Calculated properties

According to r²SCAN, TaMoGaC [P-3m1, No. 164] has a conventional cell volume (8 atoms) of 109.7 Å³ and a volume per atom of 13.71 Å³. At the r²SCAN level, Zr₂SiGeTe₈ [Pmmm, No. 47] shows a cell volume (12 atoms) of 381.6 Å³. According to PET-OMat-S (machine-learned potential), In₇NAs₆ [R3m, No. 160] has a unit cell volume (hexagonal axes, 42 atoms) of 1161 Å³. At the SevenNet-0 (machine-learned potential) level, tetragonal sodium niobate [P4/mbm, No. 127] shows a unit-cell volume of 124.6 Å³ and a number of formula units Z of 2. At the HSE06+D3(BJ) level, Nb2S [P4/nmm] shows a conventional cell volume (Z = 2) of 94.88 Å³ and a volume per atom of 15.81 Å³. At the GGA-PBEsol level, Sr₃V₂O₈ (strontium orthovanadate) [R-3m, No. 166] shows a unit cell volume (hexagonal axes) of 538.2 Å³ and a number of formula units Z of 3. At the GGA-PBE level, CuPt-ordered GaAlAs₂ shows a unit cell volume (hexagonal axes) of 285.4 Å³ and a number of formula units Z of 3. According to r²SCAN, polar Dion–Jacobson phase CsNdNb₂O₇ has a conventional cell volume (Z = 2) of 337.5 Å³ and a volume per atom of 15.34 Å³.